With phonons at Γ and the response to a field (r2SCAN+rVV10), we obtain for Tl2SeS (#127) (temperature: 300, bands: hse06, carriers: electrons, doping: 19) an effective polar optical phonon energy ħω_po of 14 meV.